With r²SCAN, we obtain for molybdenum boron carbide (Mo2BC) in Cmcm a cell volume of 165.3 Å³ and a number of formula units Z of 4.